DFT results

compound; space group; system; functional; remark; result
monoclinic RbCrReO₆; C2, No. 5; -; r2SCAN+U shifted to the HSE06 gap; -; "refractive index n (λ → ∞) 2.14; electronic dielectric constant 4.58; refractive index at 589 nm 2.31; birefringence Δn at long wavelengths 0.316; birefringence Δn at 589 nm 0.442; absorption threshold for vertical transitions at α = 1 μm⁻¹ 2.60 eV"
Ta (110)/rock salt-type TaN (001); -; -; r2SCAN+rVV10; -; interlayer distance at the interface 2.25 Å
rhombohedral Cd₄ZnSe₅; R3m, No. 160; Al(Zn) center, growth conditions giving the lowest defect formation energy; r2SCAN+rVV10 with HSE06 band edges; -; defect formation energy with EF halfway between the VBM and CBM -0.44 eV
SrFe₄P₁₂ skutterudite; -; -; DFT (r2SCAN); -; "unscreened plasma energy of the conduction electrons 1.37 eV; energy of the lowest plasmon mode 19.44 eV; fraction of incident sunlight absorbed by an opaque specimen 59 %; VLT (10 nm film) 31 %; absorptive part ε2 of the interband dielectric function averaged from 800 to 2500 nm 9.5"
triclinic Na₂CeNpBr₈; P-1, No. 2; -; r2SCAN+U; -; average volume per atom 34.8 Å3/atom
MgTa2Co2; P4/mbm; -; DFT (r2SCAN); -; "absorption cross section per unit volume of a small sphere in water from 400 to 700 nm 10 μm²/μm³; absorption cross section per unit volume of a small sphere in water from 700 to 1350 nm 4.1 μm²/μm³"
rhombohedral Rb₂Cd₃ZnF₁₂; R-3m, No. 166; -; DFT (r2SCAN); -; average volume per atom 18.1 Å3/atom
R-3m RbPrSe2(10-14) on P-4m2 Ga2AsP(112) [zincblende (110)]; -; -; r2SCAN+rVV10 with HSE06 band edges; 4f levels left out; "VBO (RbPrSe₂ relative to Ga₂AsP) -0.66 eV; CBO (RbPrSe₂ relative to Ga₂AsP) 0.09 eV"
orthorhombic PdF₄; Fdd2, No. 43; -; DFT (r2SCAN); signs depend on the cell's orientation; "r51 (electronic contribution) 6.84 pm/V; r13 (electronic contribution) 5.02 pm/V; r42 (electronic contribution) 5.07 pm/V; r23 (electronic contribution) 3.69 pm/V; r33 (electronic contribution) -0.33 pm/V"
Sr₅Si₃ contact on Si (110), with interfacial Al; -; -; r2SCAN with HSE06 band edges; this method failed its lab check; "ΦBn 0.75 eV; ΦBp 0.37 eV"
rhombohedral Pd₃S₂; R32, No. 155; -; DFT (r2SCAN); -; average volume per atom 17.2 Å3/atom
tetragonal W₅B₄C; P-4m2, No. 115; -; DFT (r2SCAN); -; "reflectance at a wavelength of 58.4 nm from time-dependent density functional theory 42.5 %; reflectance at a wavelength of 30.4 nm from time-dependent density functional theory 0.29 %; TDDFT absorption depth at 58.4 nm 5.5 nm; TDDFT absorption depth at 30.4 nm 22.5 nm"
tetragonal Sc₃TiRh₂; P4mm, No. 99; -; DFT-PBEsol; -; lowest zone-center optical phonon frequency (negative if imaginary) 77.09 1/cm
monoclinic MnPaTeS₂; P2₁/m, No. 11; -; hybrid DFT (HSE06); -; theoretical Eg^dir 0.86 eV
orthorhombic Fr₂KH₃; Immm, No. 71; -; r2SCAN+rVV10; -; "average atomic basin volume of francium from Bader analysis 45.2 Å^3; average atomic basin volume of potassium from Bader analysis 25.1 Å^3; average atomic basin volume of hydrogen from Bader analysis 20.0 Å^3"
trigonal Sr₂CaO₃; P-3m1, No. 164; temp. 600 K; DFT (r2SCAN); -; "κL 3.6 W/m-K; lattice thermal conductivity without isotope scattering 3.6 W/m-K; lattice thermal conductivity at a grain size of 100 nm 2.8 W/m-K; phonon thermal diffusivity 1.4 mm²/s; heat capacity at constant volume (Cv) 2.50 MJ/(m³ K); mode-heat-capacity-weighted average anharmonic linewidth as a percentage of frequency 6.4"
La2NiGa7; P-4m2; -; DFT (r2SCAN); -; "La 5d PDOS per atom integrated over occupied states 2.1; normalized first moment of the occupied La 5d projected density of states about EF -2.55 eV; La 4f PDOS per atom integrated over occupied states 0.2; normalized first moment of the occupied La 4f projected density of states about EF -1.60 eV; Ni 3d PDOS per atom integrated over occupied states 8.9; normalized first moment of the occupied Ni 3d projected density of states about EF -1.49 eV"
monoclinic Be₂Si₂As₃P; C2, No. 5; hole carriers; HSE06 + spin-orbit coupling; -; "thermoelectric power (TEP) at 300 K with doping of 1e+18 per cubic centimetre 450 μV/K; thermoelectric power (TEP) at 300 K with doping of 1e+19 per cubic centimetre 262 μV/K; thermoelectric power (TEP) at 300 K with doping of 1e+20 per cubic centimetre 116 μV/K; thermoelectric power (TEP) at 300 K with doping of 1e+21 per cubic centimetre 41 μV/K"
orthorhombic La₁₂MgGe₅; Immm, No. 71; -; DFT (r2SCAN); -; "nearest-neighbour Ge–Ge distance 2.53 Å; shortest La–Ge bond length 3.06 Å; shortest La–Mg bond length 3.55 Å"
orthorhombic MgHfB₄; Immm, No. 71; -; DFT (r2SCAN); -; theoretical band gap with SOC 0.00 eV
MgLa2Cu3Zn4; P-4m2; neutral Cu vacancy (5-fold site), 30-atom cell; DFT (r2SCAN); doubtful: the cells may differ in a second way, such as a distortion that only some of them made, so their differences needn't come from the stated change; D(E) averaged from about 0.4 eV below to about 0.4 eV above EF 0.646 states/eV per atom
tetragonal MnFeRh₄Ga₂; P4/mmm, No. 123; -; r2SCAN + spin-orbit coupling; -; "hardness parameter κ 0.34; net spin magnetization 0.98 T"
MgBeTe2; I-42d; -; r2SCAN+rVV10; -; "conduction-band effective mass parallel to the ab plane 0.33 m_0; electron effective mass me* along the c direction 0.54 m_0"
monoclinic C₂₆H₁₉N₃O₆; C2, No. 5; -; r2SCAN+rVV10; -; "elastic tensor component C11 28.8 GPa; elastic tensor component C12 10.2 GPa; elastic tensor component C13 9.8 GPa; elastic tensor component C22 36.5 GPa; elastic tensor component C23 4.8 GPa; elastic tensor component C33 16.8 GPa"